Computed values

Li2RaP2 (I4/mmm) / r2SCAN meta-GGA / principal component of the electric field gradient at the phosphorus site: 12.4 ×10²¹ V/m² / η of the EFG at P: 0.00
BaAu2Al (P63/mmc) / r2SCAN meta-GGA / principal component of the electric field gradient at the barium site: -15.0 ×10²¹ V/m² / η of the EFG at Ba: 0.00 / magnitude of the Ba quadrupole coupling constant: 85.7 MHz / highest pure quadrupole resonance frequency of barium: 42.9 MHz / principal component of the electric field gradient at the aluminum site: 2.86 ×10²¹ V/m² / η of the EFG at Al: 0.00